DFT results

At the r2SCAN level, trigonal GaCr8Ta3 (P3m1, No. 156) shows a bulk modulus of 244 GPa. At the r2SCAN level, tetragonal WNb4Ge3 (I4/mcm, No. 140) shows a bulk modulus of 205 GPa. At the r²SCAN+rVV10 level, tetragonal MnMg4Te4Se (I-4, No. 82) shows a bulk modulus of 42 GPa. At the r2SCAN level, rhombohedral CaPtB2O6 (R-3, No. 148) shows a bulk modulus of 139 GPa. At the r2SCAN level, trigonal MgBa2F6 (P-3m1, No. 164) shows a bulk modulus of 79 GPa. At the r2SCAN level, monoclinic PdIr5Ti6 (C2/m, No. 12) shows a bulk modulus of 228 GPa. At the PET-OMat-S (machine-learned potential) level, CoCu6 (R-3) shows a bulk modulus of 150 GPa. According to r2SCAN, monoclinic ordered SrIn1.5Al0.5 (Cm, No. 8) has a bulk modulus of 42 GPa. According to r2SCAN, orthorhombic MnV5Nb2SiB4 (Imm2, No. 44) has a bulk modulus of 192 GPa. According to PBEsol, Ti6Ga2O (Fm-3m) has a bulk modulus of 148 GPa. At the PBEsol level, IrMgIn3 (Pm-3m) shows a bulk modulus of 64 GPa. At the r²SCAN+rVV10 level, tetragonal Sr5Sb2OS (P4/mmm, No. 123) shows a bulk modulus of 46 GPa.